Computed values

Pb2O3 [P21/c], +2% uniaxial strain along [100]
functional: PBEsol
lowest zone-center optical phonon frequency (negative if imaginary): 39.22 cm-1

SnMnSe₄ [P2/m]
functional: r2SCAN+rVV10
u_rms(Mn) along a at 298 K: 0.085 angstrom
b-axis RMS displacement of Mn at 298 K: 0.089 angstrom
298 K rms displacement ⟨u_c²⟩^(1/2) of manganese atoms: 0.127 angstrom
u_rms(Sn) along a at 298 K: 0.090 angstrom
b-axis RMS displacement of Sn at 298 K: 0.087 angstrom
298 K rms displacement ⟨u_c²⟩^(1/2) of tin atoms: 0.150 angstrom

Ga₂Te₂Se [Imm2]
functional: r2SCAN+rVV10
electron m* (∥ b): 0.24 m₀
electron effective mass along a: 0.27 m₀
electron m* (∥ c): 0.84 m₀

α-Bi₂Se₃, uniaxially strained by -3% along [0001]
functional: GFN1-xTB (tight binding)
lowest zone-center optical phonon frequency (negative if imaginary): 46.97 cm-1

Al₃In₅Sr₂ [P-4m2]
functional: r²SCAN
In–Al nearest-neighbor distance: 2.67 angstrom
shortest Al–Al distance: 2.78 angstrom
shortest In–In distance: 2.94 angstrom
Sr–In nearest-neighbor distance: 3.61 angstrom

GdK₂Cl₅ [Pnma]
functional: r2SCAN+rVV10
Gd–Cl nearest-neighbor distance: 2.69 angstrom
K–Cl nearest-neighbor distance: 3.10 angstrom

ScGeBiTe₄, 2D form, +1.5% in-plane biaxial strain
functional: MACE-MPA-0 (machine-learned potential)
elastic strain energy: 2.653 meV per atom
average in-plane stress (tensile positive): 1.223 N/m

Pt₄AcCe₂ [Immm]
functional: r²SCAN
Ce 5d orbital occupancy per atom: 2.1
mean energy of the filled cerium 5d states measured from the Fermi level: -2.87 eV
Ce 4f orbital occupancy per atom: 1.1
mean energy of the filled cerium 4f states measured from the Fermi level: -0.54 eV
Ac 6d orbital occupancy per atom: 2.0
mean energy of the filled actinium 6d states measured from the Fermi level: -3.23 eV

U₃InO₁₀ [P-1]
functional: HSE06
calculated smallest direct gap: 2.74 eV

AlAgCs₂Cl₆ [P-3m1]
functional: r2SCAN+rVV10
occupied Cl 3p band centre relative to the VBM: -2.57 eV

Ni₆Ru₃WMo₂ [C2/m], -3.6% isotropic strain within the (001) plane
functional: PBEsol
lowest zone-center optical phonon frequency (negative if imaginary): 93.97 cm-1

AsTeS₂(010) surface [P1], top layer S, then AsTe, from the bulk band edges
functional: HSE06
VBM depth below vacuum: 5.5 eV

Mg2WN3 [C2/c]
functional: PBEsol
E_form: -0.9 eV atom⁻¹

Ag₂NaCsI₄ [I222]
functional: r2SCAN+rVV10
electric field gradient Vzz at Cs: 1.28 ×10²¹ V/m²
cesium electric field gradient (EFG) asymmetry parameter: 0.60
abs(CQ) for Cs: 0.106 MHz
maximum cesium nuclear quadrupole resonance (NQR) frequency: 0.022 MHz
electric field gradient Vzz at Na: -0.23 ×10²¹ V/m²
sodium electric field gradient (EFG) asymmetry parameter: 0.31

GaBr₂I [C2/m]
functional: rev-vdW-DF2
V/N: 31 Å³/atom

CsKTeSe [P3m1], +2.4% uniaxial strain along [11-20]
functional: PBEsol
directional harmonic mean hole mass ⟨1/mh*⟩⁻¹: 1.416 m₀
elastic strain energy: 1.057 meV per atom
uniaxial stress (tension positive): 0.357 GPa

α-MoGe₂, at T = 300 K
functional: r²SCAN
phonon frequency below which 50% of the heat is carried for a grain size of 100 nm: 122 cm-1
phonon frequency below which 90% of the heat is carried for a grain size of 100 nm: 210 cm-1

Fe3Ni2Cu3 [P4/mmm], double counting: fixed, bands: r2scan, kelvin: 600
functional: r2SCAN+DMFT at 600 K with a fixed double counting
smaller of the magnetic-ion shares of the valence and conduction band edge states in DMFT, taken as 0 when no gap exists or a wide band sets it: 0.00 %

NbRbFr₂Te₄ [I-42m]
functional: r2SCAN+rVV10
electric field gradient Vzz at Nb: 0.016 ×10²¹ V/m²
niobium electric field gradient (EFG) asymmetry parameter: 0.00
abs(CQ) for Nb: 0.127 MHz
maximum niobium nuclear quadrupole resonance (NQR) frequency: 0.021 MHz
electric field gradient Vzz at Te: 3.74 ×10²¹ V/m²
tellurium electric field gradient (EFG) asymmetry parameter: 0.31

NpCa₂Rb₃O₆ [C2/m]
functional: r²SCAN
saturation magnetization: 0.11 T

ScAu2Zn2Ga [P-3m1]
functional: r²SCAN
intraband plasma frequency: 5.36 eV
Fermi velocity vF (rms): 7.41 ×10⁵ m/s
bulk resistivity × electron mean free path: 13.7 ×10⁻¹⁶ Ω m²
smallest principal plasma frequency: 5.26 eV
maximum Drude plasma frequency: 5.55 eV
electrical resistivity times electron mean free path (ρ·λ) for transport along the best axis: 13.4 ×10⁻¹⁶ Ω m²

Ag₃CaCl₆ [P-1]
functional: r2SCAN+rVV10
Ag–Cl nearest-neighbor distance: 2.52 angstrom
Ca–Cl nearest-neighbor distance: 2.70 angstrom

CoNa₄TeO₆ [P2/c]
functional: r2SCAN+U shifted to the HSE06 gap
long-wavelength refractive index: 1.77
electronic dielectric constant: 3.13
index of refraction at 589 nm: 1.80
birefringence Δn at long wavelengths: 0.050
birefringence at a wavelength of 589 nm: 0.057
V-number: 33

MoWSe₄ [P-3m1], n-type conduction
functional: r2SCAN + spin-orbit coupling
remark: The undoped crystal's own electrons and holes change the coefficient by 10 μV/K or more up to 10¹⁸ per cm³ at 900 K, and the second set's often at heavier doping and lower temperature too. Those values hang on the gap, and on giving electrons and holes the same relaxation time. r2SCAN usually makes a gap too narrow. HSE06 gives these bands a gap of 1.31 eV
Seebeck coefficient at 600 K and a carrier concentration of 1e+18 cm⁻³: -685 uV/K
Seebeck coefficient at 600 K and a carrier concentration of 1e+19 cm⁻³: -487 uV/K
Seebeck coefficient at 600 K and a carrier concentration of 1e+20 cm⁻³: -292 uV/K
Seebeck coefficient at 600 K and a carrier concentration of 1e+21 cm⁻³: -120 uV/K